First-principles data

DFT-r2SCAN gives the (001) facet of In2Ga3As3S3 (Pmm2, orthorhombic) a surface energy of 0.70 J/m².

DFT-r2SCAN predicts that the (111) facet of L21 Co2FeGa has a surface energy of 2.56 J/m².

DFT-r2SCAN gives the (112) surface of Nb4W5 (I4/mmm) a surface energy of 3.14 J/m².

DFT-r2SCAN gives the (21-30) surface of ScMoSi (P-62m) a surface energy of 2.09 J/m².